Computed values

## PtBrCl3 (Cc)
r²SCAN+rVV10 results
electron effective mass: 3.50 m₀

## SrSc₂(SeO₃)₄ (P-1, No. 2), point defect Mn_Sc, site 1e at 0.5 0.5 0
r²SCAN with HSE06 band edges results
remark: further charges may be stable
zero-phonon line for hole capture in charge state -1: 2.84 eV
Franck–Condon shift for hole capture at charge -1: 1.39 eV
average phonon energy ⟨ħω⟩ for hole trapping at a defect of charge -1: 60 meV
lower bound on the Huang–Rhys factor S for hole capture in charge state -1: 23.0
ΔEb (classical, nonradiative hole capture, q = -1): 0.37 eV
vertical emission energy for radiative hole capture by the -1 state: 1.44 eV

## α-quartz SiO2 (P3221), C on Si's site next to interstitial H
HSE06 results
total spin moment for q = +1: 0 μ_B
total spin moment for q = -1: 0 μ_B

## alpha-La₂W₂O₉, point defect Vac_O, site 2i at 0.18 0.53 0.9
r²SCAN with HSE06 band edges results
remark: further charges may be stable
(+2/+1) charge transition level above the VBM: 3.46 eV
(+2/+1) charge transition level below the CBM: 1.02 eV

## ordered LaGa₀.₅Al₀.₅ (Amm2, No. 38)
r2SCAN results
Ga 4p PDOS per atom integrated over occupied states: 2.3
Ga 4p-band center vs. EF (occupied states): -1.44 eV
Al 3p PDOS per atom integrated over occupied states: 2.1
Al 3p-band center vs. EF (occupied states): -1.48 eV

## Sc12IrIn3 (P4/mmm)
r2SCAN results
resistivity–mean free path product along the worst axis: 45.0 ×10⁻¹⁶ Ω m²
degree of transport spin polarisation: 11 %

## BaGa₂Sn₆ (P4/mmm, No. 123)
r2SCAN results
plasma frequency ωp: 5.24 eV
rms Fermi velocity ⟨v_F²⟩^(1/2): 8.07 ×10⁵ m/s
ρ0λ product: 15.5 ×10⁻¹⁶ Ω m²
ħω_p,min: 4.43 eV
highest plasma frequency ωp in any direction: 5.60 eV
product of resistivity and electron mean free path along the most favourable axis: 14.3 ×10⁻¹⁶ Ω m²

## Ni₅(Se₂O₅)₂(HSeO₃)₂Cl₄ (C2/c, No. 15)
r²SCAN+U results
E_form: -1.03 eV atom⁻¹

## SrLa₂Ag₆ (P6/mmm, No. 191)
r2SCAN results
E_form: -0.27 eV atom⁻¹

## P63/mmc InSe(0001) on R-3m RbErO2(0001)
r²SCAN+rVV10 with HSE06 band edges results
remark: 4f levels left out
VBO (InSe relative to RbErO₂): -0.83 eV
CBO (InSe relative to RbErO₂): -4.80 eV

## La₃CuGa₂ (Pnma, No. 62)
r2SCAN results
nearest-neighbour Cu–Ga distance: 2.67 angstrom
nearest-neighbour La–Cu distance: 3.06 angstrom

## Zr₆C₂N (P4₂/mnm, No. 136)
r2SCAN results
nearest-neighbour Zr–N distance: 2.28 angstrom
nearest-neighbour Zr–C distance: 2.31 angstrom

## Zr5NbRu4 (P4/mmm)
r2SCAN results
principal component of the electric field gradient at the niobium site: 5.19 ×10²¹ V/m²
(Vxx − Vyy)/Vzz at the Nb site: 0.00
Nb NQCC (absolute value): 40.2 MHz
highest NQR transition frequency for Nb: 6.69 MHz

## CuMnCr₂O₆ (R3, No. 146)
r²SCAN+U results
theoretical full band gap of the gapped spin channel: 2.79 eV

## NaMn₃S₆ (P-3m1, No. 164)
r2SCAN results
modulus of elasticity in shear: 20 GPa
elastic modulus (E): 49 GPa

## Bi (01-12) on top of TlF₃ (010)
r²SCAN+rVV10 results
shortest film–substrate distance: 2.56 angstrom
interface dipole Δ: -3.24 eV

## Pd14CuAg (Amm2)
r2SCAN results
Pd 4d PDOS at EF (states/eV/Pd atom): 1.10
Cu 3d PDOS at EF (states/eV/Cu atom): 0.28
Ag 4d PDOS at EF (states/eV/Ag atom): 0.12

## Hf₅Al₂C₃ (R-3m, No. 166)
r2SCAN results
free-carrier plasma energy without interband screening: 3.86 eV
minimum principal-axis bare plasma energy ħω_p,min: 1.81 eV
ħω of the lowest plasmon: 17.88 eV
solar energy absorption of an opaque layer: 49 %
visible light transmittance of a 10 nm film: 32 %
bandwidth of hyperbolic dispersion: 0.00 eV

## Ca₃InP₃ (Pnma, No. 62), point defect In_P, site 4c at 0.05 0.25 0.37
r²SCAN with HSE06 band edges results
(+2/+1) charge transition level above the VBM: 0.06 eV
(+2/+1) charge transition level below the CBM: 1.62 eV
(+1/0) charge transition level above the VBM: 0.35 eV
(+1/0) charge transition level below the CBM: 1.32 eV
(0/-1) charge transition level above the VBM: 0.66 eV
(0/-1) charge transition level below the CBM: 1.01 eV

## film of ScPd₃ (110) on AlInP₂ (100) [zincblende (110)], coincidence cell 4
r²SCAN+rVV10 with HSE06 band edges results
remark: this method failed a lab check: a barrier's change between two metals on one substrate
n-type SBH: 1.23 eV
p-type SBH: 0.957 eV

## BaSm₂NiO₅ (Immm, No. 71)
r²SCAN+U results
frequency of the highest phonon mode: 754 cm⁻¹
ωLO,max at Γ: 754 cm⁻¹
average phonon frequency: 270 cm⁻¹
first-moment Debye temperature: 519 K
largest gap in the vibrational density of states (VDOS): 132 cm⁻¹
energy of zero-point lattice vibrations: 50.3 meV/atom

## Bi₁₂Ta₃MoO₂₈ (P1, No. 1)
r2SCAN results
D_calc: 9.06 g/cm^3
ΔE vs. competing phases: 29 meV/atom
cohesive energy: 4.92 eV atom⁻¹

## Cs₃Pr₂PmS₆ (C2/m, No. 12), self-trapped electron polaron
r²SCAN+rVV10 results
remark: no self-trapped carrier was found
trapping energy: 0.00 eV

## Pd₆PtIn₂ (Fmmm, No. 69)
r2SCAN results
plasma frequency ωp: 5.67 eV
rms Fermi velocity ⟨v_F²⟩^(1/2): 6.71 ×10⁵ m/s
ρ0λ product: 10.7 ×10⁻¹⁶ Ω m²
ħω_p,min: 5.39 eV
highest plasma frequency ωp in any direction: 5.98 eV
product of resistivity and electron mean free path along the most favourable axis: 9.91 ×10⁻¹⁶ Ω m²